EAM (force field) gives Pt<sub>4</sub>AuCu [P4/mmm] a volume of the conventional unit cell (Z = 1) of 88.21 Å³. DFT-PBEsol gives MgZrPd<sub>2</sub> [P6<sub>3</sub>/mmc] a volume of the unit cell of 140.2 Å³ and a number of atoms in the cell of 8. PET-OMat-S (machine-learned potential) predicts that HfTiVN<sub>3</sub> [P3m1] has a volume of the conventional unit cell of 60.72 Å³ and a number of atoms in the cell of 6. revTPSS gives TiMo [Cmmm] a cell volume of 62.28 Å³ and a number of formula units Z of 2. DFT-r2SCAN gives AuSn3N [Pm-3m, #221] a volume of the conventional unit cell of 103.1 Å³ and a number of atoms in the cell of 5. DFT-PBEsol gives B2 ScCu [Pm-3m] a cell volume of 33.18 Å³, a number of atoms in the cell of 2 and a volume per atom of 16.59 Å³. DFT-PBEsol gives wolframite-type NiWO<sub>4</sub> (remark: not the ground state) a volume of the conventional unit cell (Z = 2) of 124.7 Å³. DFT-r2SCAN predicts that Zn2(SO4)S [C2/m] has a cell volume (32 atoms) of 486.1 Å³. revPBE predicts that BaSrZrTiO<sub>6</sub> [Pmmm] has a unit cell volume of 139.7 Å³ and a number of formula units Z of 1. DFT (LDA) predicts that Pb3Sn2S5 [C2/m] has a unit-cell volume (20 atoms) of 479.1 Å³. DFT-r2SCAN gives Re<sub>2</sub>N [P6<sub>3</sub>/mmc] a unit-cell volume (Z = 2) of 68.47 Å³. DFT-r2SCAN predicts that BaAgCuSe2 [Cmme] has a cell volume of 489.4 Å³ and a number of formula units Z of 4.